DFT results

[r2SCAN] W18BeAl2Si3 [Pmmm]: energy of formation = -0.05 eV per atom
[r2SCAN] Hf3Mo3Ge2As [#174]: energy of formation = -0.58 eV per atom
[PBE] Rb2ZrF6 (rubidium hexafluorozirconate) [#164]: energy of formation = -3.40 eV per atom
[PBE] A15 V3Au (remark: doubtful: it includes the strain energy of another functional's geometry): energy of formation = -0.08 eV per atom
[r2SCAN] Pd2ZnSb [#225]: energy of formation = -0.37 eV per atom
[r2SCAN] TaO2 (tantalum dioxide) [#14]: energy of formation = -2.85 eV per atom
[MACE-MPA-0 (machine-learned potential)] SnHfSi2O8 [#47]: energy of formation = -2.53 eV per atom
[r2SCAN+rVV10] Ti3Te4 [#12]: energy of formation = -0.88 eV per atom
[r2SCAN] CsSc(CO3)2 [#166]: energy of formation = -2.27 eV per atom
[r2SCAN+U] Li3CoF5 [#4]: energy of formation = -2.87 eV per atom
[r2SCAN] AlB2-type lutetium diboride: energy of formation = -0.78 eV per atom
[r2SCAN] UO2Cl2 [Pnma]: energy of formation = -2.62 eV per atom [lab value: formation enthalpy = -302.9 kcal/mol (298 K)]
[PBE] Hf2ZrTiN4 [#99] (remark: doubtful: it includes the strain energy of another functional's geometry): energy of formation = -1.73 eV per atom
[rev-vdW-DF2] Ge2Sb2Te5 (GST) [#156]: energy of formation = -0.10 eV per atom [lab value: Ge2Sb2Te5 (layered tetradymite-like, P-3m1): formation enthalpy = -96.16 kJ/mol (298 K, silver-saturated, extrapolated from 455-505 K, EMF of galvanic cells)]
[r2SCAN] tetragonal copper manganese arsenide: energy of formation = -0.24 eV per atom
[optB88-vdW] AuAsTe [#29]: energy of formation = -0.01 eV per atom